Calculated properties

OsZrPa in I4mm, No. 107 was studied in DFT (r2SCAN), where its density equals 13.73 g/cm3, its decomposition energy ΔEd (compound minus competing phases) equals 246 meV atom⁻¹, its atomization energy per atom equals 6.90 eV/atom and its D(EF) equals 0.99 per eV per atom.
Within r2SCAN+rVV10, NaCl-type NpTe is found to have a Fermi-level DOS projected onto Np 6d orbitals (per eV per Np atom) of 0.74, a Fermi-level DOS projected onto Np 5f orbitals (per eV per Np atom) of 0.70, a Fermi-level DOS projected onto Te 5s orbitals (per eV per Te atom) of 0.004 and a Fermi-level DOS projected onto Te 5p orbitals (per eV per Te atom) of 0.072.
B2ClBr5 in Pm (at 4 GPa) was studied in HSE06+BSE, where its binding energy of the first direct exciton equals 1.594 eV and its index of refraction n at a wavelength of 589 nm accounting for electron-hole attraction equals 2.116.
Pd5Mg3 in Pbam, No. 55 was studied in DFT (r2SCAN), where its R at λ = 450 nm equals 57 %, its R at λ = 550 nm equals 60 %, its R at λ = 633 nm equals 62 % and its R at λ = 650 nm equals 63 %.
CrBaSi4O10 in P4/ncc, No. 130 was studied in r2SCAN+U and HSE06, where its highest longitudinal-optic (LO) polar mode frequency equals 1285 1/cm.
A Ge antisite on the Cd site in stannite CdAg2GeSe4 was studied in r2SCAN+rVV10 with HSE06 band edges, where its no. of unpaired electrons for defect charge +2 equals 0.00, its no. of unpaired electrons for defect charge +1 equals 1 and its no. of unpaired electrons for defect charge 0 equals 0.00.
Within DFT (r2SCAN), SnAu3P7 in P21/m, No. 11 is found to have a P rms displacement from equilibrium along a, ⟨u_a²⟩^(1/2), at 298 K of 0.079 Å, a b-axis RMS displacement of P at 298 K of 0.078 Å and a u_rms,∥c(P, 298 K) of 0.078 Å.
Sc5Si2Te in I4/mcm, No. 140 was studied in r2SCAN+rVV10, where its ΔHf equals -0.86 eV/atom.